Calculated properties

Calculations on hole transport in ThSiS [#139] with r²SCAN + spin-orbit coupling (remark: The undoped crystal's own electrons and holes change the coefficient by 10 μV/K or more up to 10²¹ per cm³ at 300 K, up to 10²¹ at 600 K and up to 10²¹ at 900 K, and the second set's often at heavier doping and lower temperature too. Those values hang on the overlap, and on giving electrons and holes the same relaxation time. r2SCAN can close a real gap. HSE06 gives these bands no gap) yield a thermopower at 300 K for a doping level of 1e+18 cm⁻³ of 51 uV/K, a thermopower at 300 K for a doping level of 1e+19 cm⁻³ of 50 uV/K, a thermopower at 300 K for a doping level of 1e+20 cm⁻³ of 49 uV/K and a thermopower at 300 K for a doping level of 1e+21 cm⁻³ of 25 uV/K. With HSE06 + spin-orbit coupling, we obtain for free carriers (electrons) in barium metaniobate [#51] a thermopower at 300 K for a doping level of 1e+18 cm⁻³ of -558 uV/K, a thermopower at 300 K for a doping level of 1e+19 cm⁻³ of -360 uV/K, a thermopower at 300 K for a doping level of 1e+20 cm⁻³ of -167 uV/K and a thermopower at 300 K for a doping level of 1e+21 cm⁻³ of -32 uV/K. Calculations on hole transport in lead diselenide [#205] with HSE06 + spin-orbit coupling yield a thermopower at 300 K for a doping level of 1e+18 cm⁻³ of 333 uV/K, a thermopower at 300 K for a doping level of 1e+19 cm⁻³ of 154 uV/K and a thermopower at 300 K for a doping level of 1e+20 cm⁻³ of 48 uV/K. Calculations on holes in Sr2CaMoO6 [Pmmn] with HSE06 + spin-orbit coupling yield a thermopower at 300 K for a doping level of 1e+18 cm⁻³ of 640 uV/K, a thermopower at 300 K for a doping level of 1e+19 cm⁻³ of 442 uV/K, a thermopower at 300 K for a doping level of 1e+20 cm⁻³ of 252 uV/K and a thermopower at 300 K for a doping level of 1e+21 cm⁻³ of 95 uV/K. With HSE06 + spin-orbit coupling, we obtain for free carriers (electrons) in cubic perovskite calcium titanate a thermopower at 300 K for a doping level of 1e+18 cm⁻³ of -582 uV/K, a thermopower at 300 K for a doping level of 1e+19 cm⁻³ of -385 uV/K, a thermopower at 300 K for a doping level of 1e+20 cm⁻³ of -199 uV/K and a thermopower at 300 K for a doping level of 1e+21 cm⁻³ of -69 uV/K. Calculations on electrons in SrHfSiO5 [C2/c] with r²SCAN + spin-orbit coupling yield a thermopower at 300 K for a doping level of 1e+18 cm⁻³ of -468 uV/K, a thermopower at 300 K for a doping level of 1e+19 cm⁻³ of -274 uV/K, a thermopower at 300 K for a doping level of 1e+20 cm⁻³ of -110 uV/K and a thermopower at 300 K for a doping level of 1e+21 cm⁻³ of -42 uV/K. Calculations on hole transport in K₅AuAs₂ [#194] with r²SCAN + spin-orbit coupling (remark: The undoped crystal's own electrons and holes change the coefficient by 10 μV/K or more up to 10¹⁸ per cm³ at 600 K and up to 10¹⁹ at 900 K, and the second set's often at heavier doping and lower temperature too. Those values, of which some even have their sign reversed, hang on the gap, and on giving electrons and holes the same relaxation time. r2SCAN usually makes a gap too narrow. HSE06 gives these bands a gap of 1.00 eV) yield a thermopower at 300 K for a doping level of 1e+18 cm⁻³ of 741 uV/K, a thermopower at 300 K for a doping level of 1e+19 cm⁻³ of 543 uV/K, a thermopower at 300 K for a doping level of 1e+20 cm⁻³ of 346 uV/K and a thermopower at 300 K for a doping level of 1e+21 cm⁻³ of 154 uV/K. With HSE06 + spin-orbit coupling, we obtain for hole transport in GeSb₄S₇ [#11] a thermopower at 300 K for a doping level of 1e+18 cm⁻³ of 526 uV/K, a thermopower at 300 K for a doping level of 1e+19 cm⁻³ of 331 uV/K, a thermopower at 300 K for a doping level of 1e+20 cm⁻³ of 157 uV/K and a thermopower at 300 K for a doping level of 1e+21 cm⁻³ of 43 uV/K. With r²SCAN + spin-orbit coupling, we obtain for free carriers (electrons) in C₁₄H₈Ag₂N₈ [#2] a thermopower at 300 K for a doping level of 1e+18 cm⁻³ of -560 uV/K, a thermopower at 300 K for a doping level of 1e+19 cm⁻³ of -363 uV/K, a thermopower at 300 K for a doping level of 1e+20 cm⁻³ of -178 uV/K and a thermopower at 300 K for a doping level of 1e+21 cm⁻³ of -51 uV/K. Calculations on hole transport in SrCa₂Te₃ [#71] with HSE06 + spin-orbit coupling yield a thermopower at 300 K for a doping level of 1e+18 cm⁻³ of 451 uV/K, a thermopower at 300 K for a doping level of 1e+19 cm⁻³ of 259 uV/K, a thermopower at 300 K for a doping level of 1e+20 cm⁻³ of 96 uV/K and a thermopower at 300 K for a doping level of 1e+21 cm⁻³ of 25 uV/K. Calculations on free carriers (electrons) in Cd₄TeSe₃ [#160] with r²SCAN + spin-orbit coupling (remark: The undoped crystal's own electrons and holes change the coefficient by 10 μV/K or more up to 10¹⁸ per cm³ at 600 K and up to 10¹⁹ at 900 K, and the second set's often at heavier doping and lower temperature too. Those values hang on the gap, and on giving electrons and holes the same relaxation time. r2SCAN usually makes a gap too narrow. HSE06 gives these bands a gap of 0.63 eV) yield a thermopower at 300 K for a doping level of 1e+18 cm⁻³ of -191 uV/K and a thermopower at 300 K for a doping level of 1e+19 cm⁻³ of -65 uV/K. With HSE06 + spin-orbit coupling, we obtain for electrons in CuAuGa2S4 [I-4] a thermopower at 300 K for a doping level of 1e+18 cm⁻³ of -266 uV/K, a thermopower at 300 K for a doping level of 1e+19 cm⁻³ of -102 uV/K and a thermopower at 300 K for a doping level of 1e+20 cm⁻³ of -27 uV/K. With r²SCAN + spin-orbit coupling, we obtain for free carriers (electrons) in Ge₂SeS [#160] (remark: The undoped crystal's own electrons and holes change the coefficient by 10 μV/K or more up to 10¹⁹ per cm³ at 600 K and up to 10¹⁹ at 900 K, and the second set's often at heavier doping and lower temperature too. Those values hang on the gap, and on giving electrons and holes the same relaxation time. r2SCAN usually makes a gap too narrow. HSE06 gives these bands a gap of 0.64 eV) a thermopower at 300 K for a doping level of 1e+18 cm⁻³ of -513 uV/K, a thermopower at 300 K for a doping level of 1e+19 cm⁻³ of -319 uV/K, a thermopower at 300 K for a doping level of 1e+20 cm⁻³ of -146 uV/K and a thermopower at 300 K for a doping level of 1e+21 cm⁻³ of -37 uV/K. Calculations on holes in Ba2Te3 [P-1] with HSE06 + spin-orbit coupling yield a thermopower at 300 K for a doping level of 1e+18 cm⁻³ of 575 uV/K, a thermopower at 300 K for a doping level of 1e+19 cm⁻³ of 378 uV/K, a thermopower at 300 K for a doping level of 1e+20 cm⁻³ of 197 uV/K and a thermopower at 300 K for a doping level of 1e+21 cm⁻³ of 72 uV/K. With r²SCAN + spin-orbit coupling, we obtain for holes in Sr2CdUO6 [P21/c] a thermopower at 300 K for a doping level of 1e+18 cm⁻³ of 665 uV/K, a thermopower at 300 K for a doping level of 1e+19 cm⁻³ of 467 uV/K, a thermopower at 300 K for a doping level of 1e+20 cm⁻³ of 275 uV/K and a thermopower at 300 K for a doping level of 1e+21 cm⁻³ of 118 uV/K. With HSE06 + spin-orbit coupling, we obtain for free carriers (electrons) in chalcopyrite zinc germanium nitride a thermopower at 300 K for a doping level of 1e+18 cm⁻³ of -295 uV/K, a thermopower at 300 K for a doping level of 1e+19 cm⁻³ of -122 uV/K and a thermopower at 300 K for a doping level of 1e+20 cm⁻³ of -32 uV/K. With HSE06 + spin-orbit coupling, we obtain for free carriers (electrons) in InGaSnF₆ [#156] a thermopower at 300 K for a doping level of 1e+18 cm⁻³ of -449 uV/K, a thermopower at 300 K for a doping level of 1e+19 cm⁻³ of -256 uV/K, a thermopower at 300 K for a doping level of 1e+20 cm⁻³ of -107 uV/K and a thermopower at 300 K for a doping level of 1e+21 cm⁻³ of -41 uV/K. With r²SCAN + spin-orbit coupling, we obtain for hole transport in K₂AgBi [#63] (remark: The undoped crystal's own electrons and holes change the coefficient by 10 μV/K or more up to 10¹⁸ per cm³ at 900 K, and the second set's often at heavier doping and lower temperature too. Those values hang on the gap, and on giving electrons and holes the same relaxation time. r2SCAN usually makes a gap too narrow. HSE06 gives these bands a gap of 1.12 eV) a thermopower at 300 K for a doping level of 1e+18 cm⁻³ of 642 uV/K, a thermopower at 300 K for a doping level of 1e+19 cm⁻³ of 443 uV/K, a thermopower at 300 K for a doping level of 1e+20 cm⁻³ of 247 uV/K and a thermopower at 300 K for a doping level of 1e+21 cm⁻³ of 79 uV/K. With HSE06 + spin-orbit coupling, we obtain for electrons in GaSbO4 [Cmmm] a thermopower at 300 K for a doping level of 1e+18 cm⁻³ of -319 uV/K, a thermopower at 300 K for a doping level of 1e+19 cm⁻³ of -140 uV/K and a thermopower at 300 K for a doping level of 1e+20 cm⁻³ of -37 uV/K. Calculations on electrons in ZrPtGe [Pnma] with r²SCAN + spin-orbit coupling (remark: The undoped crystal's own electrons and holes change the coefficient by 10 μV/K or more up to 10²⁰ per cm³ at 300 K, up to 10²⁰ at 600 K and up to 10²¹ at 900 K, and the second set's often at heavier doping and lower temperature too. Those values hang on the overlap, and on giving electrons and holes the same relaxation time. HSE06 gives these bands no gap) yield a thermopower at 300 K for a doping level of 1e+18 cm⁻³ of -27 uV/K, a thermopower at 300 K for a doping level of 1e+19 cm⁻³ of -29 uV/K, a thermopower at 300 K for a doping level of 1e+20 cm⁻³ of -40 uV/K and a thermopower at 300 K for a doping level of 1e+21 cm⁻³ of -27 uV/K. Calculations on hole transport in lead tetraborate [#31] with HSE06 + spin-orbit coupling yield a thermopower at 300 K for a doping level of 1e+18 cm⁻³ of 568 uV/K, a thermopower at 300 K for a doping level of 1e+19 cm⁻³ of 371 uV/K, a thermopower at 300 K for a doping level of 1e+20 cm⁻³ of 187 uV/K and a thermopower at 300 K for a doping level of 1e+21 cm⁻³ of 60 uV/K. Calculations on hole transport in BaAgAs [#194] with HSE06 + spin-orbit coupling yield a thermopower at 300 K for a doping level of 1e+18 cm⁻³ of 272 uV/K, a thermopower at 300 K for a doping level of 1e+19 cm⁻³ of 124 uV/K and a thermopower at 300 K for a doping level of 1e+20 cm⁻³ of 60 uV/K. With r²SCAN + spin-orbit coupling, we obtain for free carriers (electrons) in Mg₂TeSe [#156] a thermopower at 300 K for a doping level of 1e+18 cm⁻³ of -305 uV/K, a thermopower at 300 K for a doping level of 1e+19 cm⁻³ of -130 uV/K and a thermopower at 300 K for a doping level of 1e+20 cm⁻³ of -34 uV/K. With HSE06 + spin-orbit coupling, we obtain for hole transport in beta-hafnium nitride bromide a thermopower at 300 K for a doping level of 1e+18 cm⁻³ of 511 uV/K, a thermopower at 300 K for a doping level of 1e+19 cm⁻³ of 315 uV/K, a thermopower at 300 K for a doping level of 1e+20 cm⁻³ of 134 uV/K and a thermopower at 300 K for a doping level of 1e+21 cm⁻³ of 32 uV/K.